Calculated properties

At the r²SCAN level, Sn<sub>3</sub>AgLa<sub>5</sub> in P6<sub>3</sub>/mcm shows a hull distance of 17 meV per atom, a cohesion energy of 4.36 eV atom⁻¹, a N(E<sub>F</sub>) of 0.51 per eV per atom, a Sommerfeld constant without mass enhancement of 10.80 mJ/(mol K²), a crystallographic density D<sub>x</sub> of 6.71 g/cm3 and a formation energy with SOC of -0.769 eV atom⁻¹.
At the r²SCAN level, Cu<sub>3</sub>Sr<sub>2</sub>O<sub>5</sub> in Cmmm shows an entropy of lattice vibrations at 50 K of 14 J/(mol K), an entropy of lattice vibrations at 100 K of 60 J/(mol K), an entropy of lattice vibrations at 200 K of 158 J/(mol K), an entropy of lattice vibrations at 298 K of 236 J/(mol K), an entropy of lattice vibrations at 600 K of 394 J/(mol K) and an entropy of lattice vibrations at 1000 K of 518 J/(mol K).
At the r²SCAN level, Sn<sub>6</sub>Ga<sub>7</sub> in R-3m shows a hull distance of 205 meV per atom, a cohesion energy of 2.83 eV atom⁻¹, a N(E<sub>F</sub>) of 0.39 per eV per atom, a Sommerfeld constant without mass enhancement of 12.0 mJ/(mol K²), a crystallographic density D<sub>x</sub> of 6.74 g/cm3 and a formation energy with SOC of 0.208 eV atom⁻¹.
At the r²SCAN level, Sn<sub>3</sub>Mg<sub>5</sub>Cs<sub>2</sub> in I4/mmm shows a hull distance of 0.0 meV per atom, a cohesion energy of 2.25 eV atom⁻¹, a N(E<sub>F</sub>) of 0.29 per eV per atom, a Sommerfeld constant without mass enhancement of 6.9 mJ/(mol K²), a crystallographic density D<sub>x</sub> of 3.91 g/cm3 and a formation energy with SOC of -0.282 eV atom⁻¹.
At the PBEsol+DMFT level, CrIr5 in Cmmm shows a linear specific heat coefficient γ of 20.424 mJ/(mol K²).
At the r2SCAN+rVV10 level, Tl2RhBr6 in Fm-3m shows a hull distance of 39 meV per atom, a cohesion energy of 2.83 eV atom⁻¹, a N(E<sub>F</sub>) of 0.77 per eV per atom, a Sommerfeld constant without mass enhancement of 16.20 mJ/(mol K²), a crystallographic density D<sub>x</sub> of 6.42 g/cm3 and a formation energy with SOC of -0.633 eV atom⁻¹.
At the r²SCAN level, Rh<sub>6</sub>TiGe in P4/mmm shows a hull distance of 42 meV per atom, a cohesion energy of 5.63 eV atom⁻¹, a N(E<sub>F</sub>) of 0.55 per eV per atom, a Sommerfeld constant without mass enhancement of 10.32 mJ/(mol K²) and a crystallographic density D<sub>x</sub> of 11.03 g/cm3.
At the r2SCAN+rVV10 level, TlSbTeSe in R3m shows an entropy of lattice vibrations at 50 K of 50.0 J/(mol K), an entropy of lattice vibrations at 100 K of 104.4 J/(mol K), an entropy of lattice vibrations at 200 K of 169.2 J/(mol K), an entropy of lattice vibrations at 298 K of 208.0 J/(mol K), an entropy of lattice vibrations at 600 K of 277.2 J/(mol K) and an entropy of lattice vibrations at 1000 K of 328.4 J/(mol K).
According to r²SCAN, ZrCu2Zn in Fm-3m has a hull distance of 0.0 meV per atom, a cohesion energy of 3.99 eV atom⁻¹, a N(E<sub>F</sub>) of 0.31 per eV per atom, a Sommerfeld constant without mass enhancement of 2.92 mJ/(mol K²) and a crystallographic density D<sub>x</sub> of 8.06 g/cm3.
According to r²SCAN, Ni<sub>2</sub>Mg in P6<sub>3</sub>/mmc has a hull distance of 0.0 meV per atom, a cohesion energy of 3.84 eV atom⁻¹, a N(E<sub>F</sub>) of 1.05 per eV per atom, a Sommerfeld constant without mass enhancement of 7.41 mJ/(mol K²) and a crystallographic density D<sub>x</sub> of 6.11 g/cm3.
At the r²SCAN level, RbSiH3 in P21/m shows a constant-volume heat capacity at 50 K of 29.5 J/(mol K), a constant-volume heat capacity at 100 K of 46.5 J/(mol K), a constant-volume heat capacity at 200 K of 63.5 J/(mol K), a constant-volume heat capacity at 298 K of 73.5 J/(mol K), a constant-volume heat capacity at 600 K of 94.5 J/(mol K) and a constant-volume heat capacity at 1000 K of 109.0 J/(mol K).
At the r2SCAN+rVV10 level, Ba3Si2As4 in C2/c shows an entropy of lattice vibrations at 50 K of 53.1 J/(mol K), an entropy of lattice vibrations at 100 K of 137.7 J/(mol K), an entropy of lattice vibrations at 200 K of 260.1 J/(mol K), an entropy of lattice vibrations at 298 K of 341.1 J/(mol K), an entropy of lattice vibrations at 600 K of 492.3 J/(mol K) and an entropy of lattice vibrations at 1000 K of 605.7 J/(mol K).